MgSn4Se5 (R-3m), -0.5% biaxial strain in the (0001) plane by DFT-HSE06 → theoretical electronic band gap 0.0 eV